Simulation summary

formula & symmetry & method & result \\
\hline
K$_{3}$Tb$_{2}$ScS$_{6}$ & C2/m, No. 12 & r²SCAN+rVV10 & conduction-band density-of-states effective mass 1.5 m₀; conduction-band effective DOS at 300 K 4.4e+19 cm⁻³; ΔE to next CB 0.39 eV; m$_{h}$ 0.83 m₀; hole density-of-states effective mass 1.6 m₀; valence-band effective DOS at 300 K 5e+19 cm⁻³ \\
KLi3Cu4F12 & C2/m & DFT-r2SCAN & conduction-band density-of-states effective mass 9.7 m₀; conduction-band effective DOS at 300 K 7.5e+20 cm⁻³; splitting between the lowest CB and the next like-spin CB 0.03 eV; m$_{h}$ 4.0 m₀; hole density-of-states effective mass 3.9 m₀; valence-band effective DOS at 300 K 1.9e+20 cm⁻³ \\
Sr2BrClF2 & P4mm & DFT-r2SCAN & conduction-band density-of-states effective mass 0.57 m₀; conduction-band effective DOS at 300 K 1.1e+19 cm⁻³; ΔE to next CB 0.30 eV; m$_{h}$ 5.7 m₀; hole density-of-states effective mass 8.2 m₀; valence-band effective DOS at 300 K 5.8e+20 cm⁻³ \\
Mo2P4O15 & P21 & r²SCAN+U & conduction-band density-of-states effective mass 16 m₀; conduction-band effective DOS at 300 K 1.6e+21 cm⁻³; splitting between the lowest CB and the next like-spin CB 0.01 eV; hole density-of-states effective mass 20 m₀; valence-band effective DOS at 300 K 2.2e+21 cm⁻³; energy offset ΔE to the next same-spin valence band 0.10 eV \\
C$_{9}$H$_{7}$NO$_{4}$ & P2$_{1}$, No. 4 & r²SCAN+rVV10 & conduction-band density-of-states effective mass 12 m₀; conduction-band effective DOS at 300 K 1e+21 cm⁻³; ΔE to next CB 0.00 eV; m$_{h}$ 7.4 m₀; hole density-of-states effective mass 9.3 m₀; valence-band effective DOS at 300 K 7.2e+20 cm⁻³ \\
Ba$_{20}$Ga$_{5}$Ir$_{7}$O$_{44}$ & Pm, No. 6 & DFT-r2SCAN & conduction-band density-of-states effective mass 9.3 m₀; conduction-band effective DOS at 300 K 7.2e+20 cm⁻³; splitting between the lowest CB and the next like-spin CB 0.01 eV; m$_{h}$ 6.2 m₀; hole density-of-states effective mass 4.9 m₀; valence-band effective DOS at 300 K 2.7e+20 cm⁻³ \\
Ba8AgBi5 & I-4 & r²SCAN+rVV10 & conduction-band density-of-states effective mass 6.3 m₀; conduction-band effective DOS at 300 K 4e+20 cm⁻³; ΔE to next CB 0.03 eV; m$_{h}$ 1.3 m₀; hole density-of-states effective mass 3.1 m₀; valence-band effective DOS at 300 K 1.4e+20 cm⁻³ \\
C$_{17}$H$_{19}$NO$_{3}$ & P2$_{1}$, No. 4 & r²SCAN+rVV10 & conduction-band density-of-states effective mass 16 m₀; conduction-band effective DOS at 300 K 1.6e+21 cm⁻³; ΔE to next CB 0.00 eV; m$_{h}$ 18 m₀; hole density-of-states effective mass 16 m₀; valence-band effective DOS at 300 K 1.6e+21 cm⁻³ \\